DFT results

formula	symmetry	method	result
orthorhombic Ag2Nb3AsS6	Amm2	r2SCAN meta-GGA	EFG tensor eigenvalue V_zz for Ag 7.17 ×10²¹ V/m²; η_Q(Ag) 0.87; EFG tensor eigenvalue V_zz for As 35.2 ×10²¹ V/m²; η_Q(As) 0.17; unsigned quadrupole coupling constant (QCC) of As 265 MHz; highest zero-field quadrupole resonance frequency of the As nuclei 133 MHz
hexagonal SrCo2Si	P63/mmc	r2SCAN meta-GGA	EFG tensor eigenvalue V_zz for Sr -10.9 ×10²¹ V/m²; η_Q(Sr) 0.00; unsigned quadrupole coupling constant (QCC) of Sr 80.4 MHz; highest zero-field quadrupole resonance frequency of the Sr nuclei 13.4 MHz; EFG tensor eigenvalue V_zz for Co 4.30 ×10²¹ V/m²; η_Q(Co) 0.00
tetragonal K2Yb2BiP	P4mm	r²SCAN+rVV10	EFG tensor eigenvalue V_zz for Bi 19.5 ×10²¹ V/m²; η_Q(Bi) 0.00; unsigned quadrupole coupling constant (QCC) of Bi 199 MHz; highest zero-field quadrupole resonance frequency of the Bi nuclei 33.2 MHz; EFG tensor eigenvalue V_zz for P 1.54 ×10²¹ V/m²; η_Q(P) 0.00
tetragonal Pd7SnBi2As2	I4/mmm	r2SCAN meta-GGA	EFG tensor eigenvalue V_zz for As -9.48 ×10²¹ V/m²; η_Q(As) 0.00; unsigned quadrupole coupling constant (QCC) of As 71.3 MHz; highest zero-field quadrupole resonance frequency of the As nuclei 35.6 MHz
trigonal SrGa2H2	P-3m1	r2SCAN meta-GGA	EFG tensor eigenvalue V_zz for Sr 2.48 ×10²¹ V/m²; η_Q(Sr) 0.00; unsigned quadrupole coupling constant (QCC) of Sr 18.3 MHz; highest zero-field quadrupole resonance frequency of the Sr nuclei 3.05 MHz; EFG tensor eigenvalue V_zz for Ga 4.67 ×10²¹ V/m²; η_Q(Ga) 0.00
tetragonal VWSb	I4/mmm	r²SCAN+rVV10	EFG tensor eigenvalue V_zz for Sb -13.9 ×10²¹ V/m²; η_Q(Sb) 0.00; unsigned quadrupole coupling constant (QCC) of Sb 183 MHz; highest zero-field quadrupole resonance frequency of the Sb nuclei 54.8 MHz
hexagonal Ti6Sb2S	P-62m	r2SCAN meta-GGA	EFG tensor eigenvalue V_zz for Sb 4.22 ×10²¹ V/m²; η_Q(Sb) 0.00; unsigned quadrupole coupling constant (QCC) of Sb 55.3 MHz; highest zero-field quadrupole resonance frequency of the Sb nuclei 16.6 MHz; EFG tensor eigenvalue V_zz for S -1.94 ×10²¹ V/m²; η_Q(S) 0.00
K2LiNp3S8	P1	r²SCAN+rVV10	EFG tensor eigenvalue V_zz for Li 0.078 ×10²¹ V/m²; η_Q(Li) 0.55; unsigned quadrupole coupling constant (QCC) of Li 0.076 MHz; highest zero-field quadrupole resonance frequency of the Li nuclei 0.040 MHz
orthorhombic La2NiIr2	Immm	r2SCAN meta-GGA	EFG tensor eigenvalue V_zz for La 8.59 ×10²¹ V/m²; unsigned quadrupole coupling constant (QCC) of La 42.8 MHz; highest zero-field quadrupole resonance frequency of the La nuclei 9.14 MHz; EFG tensor eigenvalue V_zz for Ni 1.49 ×10²¹ V/m²; η_Q(Ni) 0.46
cubic ordered In0.875Ga0.125P	F-43m	r²SCAN+rVV10	EFG tensor eigenvalue V_zz for Ga 0.00 ×10²¹ V/m²
Lu5NiPb3	P63/mcm	r2SCAN meta-GGA	EFG tensor eigenvalue V_zz for Ni -2.29 ×10²¹ V/m²; η_Q(Ni) 0.00; unsigned quadrupole coupling constant (QCC) of Ni 8.95 MHz; highest zero-field quadrupole resonance frequency of the Ni nuclei 4.48 MHz; EFG tensor eigenvalue V_zz for Pb 27.8 ×10²¹ V/m²; η_Q(Pb) 0.31
tetragonal BaGa2Sn2	I4/mmm	r2SCAN meta-GGA	EFG tensor eigenvalue V_zz for Ba 0.21 ×10²¹ V/m²; η_Q(Ba) 0.00; unsigned quadrupole coupling constant (QCC) of Ba 1.19 MHz; highest zero-field quadrupole resonance frequency of the Ba nuclei 0.594 MHz; EFG tensor eigenvalue V_zz for Ga -4.32 ×10²¹ V/m²; η_Q(Ga) 0.00
tetragonal Rb	I41/amd	r2SCAN meta-GGA	EFG tensor eigenvalue V_zz for Rb -0.31 ×10²¹ V/m²; η_Q(Rb) 0.00; unsigned quadrupole coupling constant (QCC) of Rb 0.988 MHz; highest zero-field quadrupole resonance frequency of the Rb nuclei 0.494 MHz
Y5InAl2	I4/mcm	r2SCAN meta-GGA	EFG tensor eigenvalue V_zz for Al 0.97 ×10²¹ V/m²; η_Q(Al) 0.53; unsigned quadrupole coupling constant (QCC) of Al 3.45 MHz; highest zero-field quadrupole resonance frequency of the Al nuclei 0.987 MHz
beta-MgAgSb	P4/nmm	r2SCAN meta-GGA	EFG tensor eigenvalue V_zz for Sb 6.14 ×10²¹ V/m²; η_Q(Sb) 0.00; unsigned quadrupole coupling constant (QCC) of Sb 80.7 MHz; highest zero-field quadrupole resonance frequency of the Sb nuclei 24.2 MHz
monoclinic Sr3SeO6	P21/c	r2SCAN meta-GGA	EFG tensor eigenvalue V_zz for Se 0.29 ×10²¹ V/m²; η_Q(Se) 0.93
Mg14ZnSi	Amm2	r2SCAN meta-GGA	EFG tensor eigenvalue V_zz for Zn 2.41 ×10²¹ V/m²; η_Q(Zn) 0.50; unsigned quadrupole coupling constant (QCC) of Zn 7.10 MHz; highest zero-field quadrupole resonance frequency of the Zn nuclei 2.04 MHz; EFG tensor eigenvalue V_zz for Si 0.78 ×10²¹ V/m²; η_Q(Si) 0.16
monoclinic Sr2Ag2Al3	C2/m	r2SCAN meta-GGA	EFG tensor eigenvalue V_zz for Sr 6.78 ×10²¹ V/m²; η_Q(Sr) 0.91; unsigned quadrupole coupling constant (QCC) of Sr 50.0 MHz; highest zero-field quadrupole resonance frequency of the Sr nuclei 7.74 MHz; EFG tensor eigenvalue V_zz for Ag 7.06 ×10²¹ V/m²; η_Q(Ag) 0.27
γ-ZrH	P42/mmc	r2SCAN meta-GGA	EFG tensor eigenvalue V_zz for Zr 6.99 ×10²¹ V/m²; η_Q(Zr) 0.02; unsigned quadrupole coupling constant (QCC) of Zr 29.7 MHz; highest zero-field quadrupole resonance frequency of the Zr nuclei 8.92 MHz; EFG tensor eigenvalue V_zz for H 0.09 ×10²¹ V/m²; η_Q(H) 0.00
hexagonal AcPdSb	P63/mmc	r²SCAN+rVV10	EFG tensor eigenvalue V_zz for Ac -2.20 ×10²¹ V/m²; η_Q(Ac) 0.00; EFG tensor eigenvalue V_zz for Pd 15.5 ×10²¹ V/m²; η_Q(Pd) 0.00; unsigned quadrupole coupling constant (QCC) of Pd 248 MHz; highest zero-field quadrupole resonance frequency of the Pd nuclei 74.3 MHz
monoclinic Ta6WRu3	P21/m	r2SCAN meta-GGA	EFG tensor eigenvalue V_zz for W 19.3 ×10²¹ V/m²; η_Q(W) 0.15
rhombohedral Sr2CaNi9	R-3m	r2SCAN meta-GGA	EFG tensor eigenvalue V_zz for Sr -1.41 ×10²¹ V/m²; η_Q(Sr) 0.00; unsigned quadrupole coupling constant (QCC) of Sr 10.4 MHz; highest zero-field quadrupole resonance frequency of the Sr nuclei 1.73 MHz; EFG tensor eigenvalue V_zz for Ca 3.29 ×10²¹ V/m²; η_Q(Ca) 0.00
Ba2Cu6GaAl	R-3m	r2SCAN meta-GGA	EFG tensor eigenvalue V_zz for Al 2.65 ×10²¹ V/m²; η_Q(Al) 0.00; unsigned quadrupole coupling constant (QCC) of Al 9.38 MHz; highest zero-field quadrupole resonance frequency of the Al nuclei 2.81 MHz
LaMg2Cu2Sn2	R-3m	r2SCAN meta-GGA	EFG tensor eigenvalue V_zz for La 0.71 ×10²¹ V/m²; η_Q(La) 0.00; unsigned quadrupole coupling constant (QCC) of La 3.55 MHz; highest zero-field quadrupole resonance frequency of the La nuclei 0.760 MHz; EFG tensor eigenvalue V_zz for Mg -0.11 ×10²¹ V/m²; η_Q(Mg) 0.00
orthorhombic CuPdSnS4	Imma	r2SCAN meta-GGA	EFG tensor eigenvalue V_zz for Cu 1.32 ×10²¹ V/m²; η_Q(Cu) 0.40; unsigned quadrupole coupling constant (QCC) of Cu 7.00 MHz; highest zero-field quadrupole resonance frequency of the Cu nuclei 3.59 MHz; EFG tensor eigenvalue V_zz for Sn -5.54 ×10²¹ V/m²; η_Q(Sn) 0.06
trigonal NaSrInCl6	P-31c	r²SCAN+rVV10	EFG tensor eigenvalue V_zz for Cl 11.1 ×10²¹ V/m²; η_Q(Cl) 0.50; unsigned quadrupole coupling constant (QCC) of Cl 21.9 MHz; highest zero-field quadrupole resonance frequency of the Cl nuclei 11.4 MHz
monoclinic BrF4·2HF	Pc	r²SCAN+rVV10	EFG tensor eigenvalue V_zz for Br -94.9 ×10²¹ V/m²; η_Q(Br) 0.00; unsigned quadrupole coupling constant (QCC) of Br 708 MHz; highest zero-field quadrupole resonance frequency of the Br nuclei 354 MHz
tetragonal TiNb2Pd	P4mm	r2SCAN meta-GGA	EFG tensor eigenvalue V_zz for Ti 1.03 ×10²¹ V/m²; η_Q(Ti) 0.00; unsigned quadrupole coupling constant (QCC) of Ti 6.16 MHz; highest zero-field quadrupole resonance frequency of the Ti nuclei 1.32 MHz; EFG tensor eigenvalue V_zz for Pd -8.60 ×10²¹ V/m²; η_Q(Pd) 0.00
double perovskite Ba2LuTaO6	-	r2SCAN meta-GGA	EFG tensor eigenvalue V_zz for Ba 0.00 ×10²¹ V/m²; EFG tensor eigenvalue V_zz for Lu 0.00 ×10²¹ V/m²; EFG tensor eigenvalue V_zz for Ta 0.00 ×10²¹ V/m²; EFG tensor eigenvalue V_zz for O -0.27 ×10²¹ V/m²; η_Q(O) 0.00; unsigned quadrupole coupling constant (QCC) of O 0.167 MHz
Ni2Pd2Zn3	R-3m	r2SCAN meta-GGA	EFG tensor eigenvalue V_zz for Ni 0.05 ×10²¹ V/m²; unsigned quadrupole coupling constant (QCC) of Ni 0.179 MHz; EFG tensor eigenvalue V_zz for Pd -2.06 ×10²¹ V/m²; η_Q(Pd) 0.00
hexagonal SrRh6Ge4	P-6m2	r2SCAN meta-GGA	EFG tensor eigenvalue V_zz for Sr -2.32 ×10²¹ V/m²; η_Q(Sr) 0.00; unsigned quadrupole coupling constant (QCC) of Sr 17.1 MHz; highest zero-field quadrupole resonance frequency of the Sr nuclei 2.85 MHz
La3AlTe6	Cmc21	r²SCAN+rVV10	EFG tensor eigenvalue V_zz for Al 0.86 ×10²¹ V/m²; η_Q(Al) 0.21; unsigned quadrupole coupling constant (QCC) of Al 3.04 MHz; highest zero-field quadrupole resonance frequency of the Al nuclei 0.904 MHz